DFT results

r2SCAN meta-GGA run on PbCd2S2Se (Cmc2_1, orthorhombic) finished: unit cell volume = 700.8 Å³, number of atoms in the cell = 24, volume per atom = 29.20 Å³
AM05 run on MgHg2Pb2Te5 (Imm2) finished: unit cell volume (20 atoms) = 792.2 Å³, volume per atom = 39.61 Å³
GFN1-xTB (tight binding) run on SnSiGe (Cm) finished: unit cell volume = 309.3 Å³, number of atoms in the cell = 12, volume per atom = 25.78 Å³
r2SCAN meta-GGA run on Cs2TcF6 (P-3m1, trigonal) finished: unit-cell volume = 169.5 Å³, number of formula units Z = 1
PET-MAD-S 1.6 (machine-learned potential) run on KSrI3 (Cmcm, orthorhombic) finished: cell volume V = 874.1 Å³, number of atoms in the cell = 20, volume per atom = 43.71 Å³
PET-MAD-S 1.6 (machine-learned potential) run on Ga4PAs2Sb (R3m, rhombohedral) finished: conventional cell volume (hexagonal axes) = 566.3 Å³, number of formula units Z = 3
r2SCAN meta-GGA run on Ca6NiSb2 (P-62m, hexagonal) finished: unit cell volume (9 atoms) = 266.7 Å³, volume per atom = 29.63 Å³
DFT (PBEsol) run on Ba2ZnIn (Fm-3m, cubic) finished: volume of the unit cell (Z = 4) = 550.9 Å³, volume per atom = 34.43 Å³
r2SCAN meta-GGA run on Li3CrH2O2 (Cmmm, orthorhombic) finished: cell volume = 127.8 Å³, number of formula units Z = 2
r²SCAN+rVV10 run on Mg3SbAs (C2/m, monoclinic) finished: unit-cell volume (Z = 4) = 557.6 Å³
r²SCAN+rVV10 run on orthorhombic InS (Pnnm, orthorhombic) finished: unit cell volume = 189.3 Å³, number of atoms in the cell = 8
DFT-LDA run on WAl4 (Cm) finished: conventional cell volume (30 atoms) = 465.0 Å³, volume per atom = 15.50 Å³
r²SCAN+rVV10 run on PdCl2 (P-3m1, trigonal) finished: volume of the unit cell (Z = 1) = 64.98 Å³
r2SCAN meta-GGA run on FeCoSi (Pnma, orthorhombic) finished: conventional cell volume = 132.5 Å³, number of formula units Z = 4, volume per atom = 11.04 Å³
SCAN run on MgSnN2 (R3m) finished: volume of the conventional unit cell (hexagonal axes) = 168.4 Å³, number of atoms in the cell = 12
HSE06+D3 run on Cs2AgSbCl6 double perovskite finished: cell volume V = 1193 Å³, number of atoms in the cell = 40, volume per atom = 29.83 Å³
r²SCAN+D3(BJ) run on SNF3 (Pnma, orthorhombic) finished: unit cell volume (20 atoms) = 284.2 Å³
rev-vdW-DF2 run on ScAlCO (R-3m) finished: unit-cell volume (hexagonal axes) = 281.0 Å³, number of atoms in the cell = 24
r2SCAN meta-GGA run on Li2MgCoN2 (I-42d, tetragonal) finished: unit cell volume = 231.4 Å³, number of formula units Z = 4
r2SCAN meta-GGA run on KCoCdH6 (P312, trigonal) finished: cell volume V = 107.6 Å³, number of formula units Z = 1
r2SCAN meta-GGA run on CuGeO2 (P4/nmm, tetragonal) finished: unit cell volume (8 atoms) = 112.2 Å³
r2SCAN meta-GGA run on CuBeSe2 (I-42d, tetragonal) finished: cell volume (16 atoms) = 299.4 Å³
PBEsol, at 300 K with vibrations, on the crystal relaxed again in that run on α-Ge finished: volume of the conventional unit cell = 184.2 Å³, number of atoms in the cell = 8
GFN1-xTB (tight binding) run on Ga6NP4As (P3m1, trigonal) finished: cell volume = 254.7 Å³, number of atoms in the cell = 12, volume per atom = 21.22 Å³